First-principles data

| formula | symmetry | case | functional | remark | result |
|---|---|---|---|---|---|
| AuAgTa | P4/nmm, #129 | (001) surface plane, Ag-terminated, with Au beneath | r2SCAN | - | change in distance of the outermost Ag atoms from the slab midplane on relaxation -0.04 angstrom |
| CrGaInF6 | C2, #5 | - | r2SCAN+U | - | magnetisation μ_0M 0.31 T |
| Ti3AlN | Pm-3m | - | r2SCAN | - | ρ 4.41 g/cc; decomposition energy (negative if stable) 54 meV per atom; E_coh 5.51 eV/atom; density of states at the Fermi energy 0.78 per eV per atom |
| Ti4CN | P2_1/c, #14 | - | r2SCAN | - | electron-phonon resistivity at 300 K 30.0 μΩ-cm |
| La5N4F | Immm, #71 | - | r2SCAN | - | main component V_zz of the EFG tensor at F 0.86 ×10²¹ V/m²; η_Q(F) 0.38 |
| Rh3Ca2 | Cmce, #64 | - | r2SCAN | - | enthalpy of formation -0.36 eV/atom |
| Ga9Tl3O2S13 | P-6, #174 | - | r2SCAN shifted to the HSE06 gap | - | refractive index for 589 nm light polarised normal to the c axis 2.46; refractive index n_c at 589 nm 2.48 |
| a-SiC:H (61 at.% Si, 5 at.% C and 34 at.% H, ρ = 2.059 g/cm³) | - | - | r2SCAN+rVV10 | a learned potential made the glass | Young's modulus E 81.038 GPa; mean coordination 3.982; bond length (mean) 2.329 angstrom; formation energy E_f 0.140 eV/atom; pressure 2.874 GPa |
| SrCuZnGaS4 | P31 | - | HSEsol | - | net magnetic moment μ 0.00 μB/atom |
| C12H8F2OS | P-1, #2 | - | r2SCAN+rVV10 | - | shortest C–H bond length 1.08 angstrom; shortest C–C bond length 1.37 angstrom; shortest O–S bond length 1.44 angstrom; shortest S–F bond length 1.73 angstrom |
| FrRa2Cr2F11 | I4/mmm | - | r2SCAN+U | - | abs(m_spin) on Cr (SOC) 2.40 μB |
| ordered W0.5Mo0.5S1.5Te0.5 | P3m1, #156 | - | HSE06+D3(BJ) | - | frequency of the lowest Γ-point optical mode (negative values denote imaginary frequencies) 40.16 cm-1 |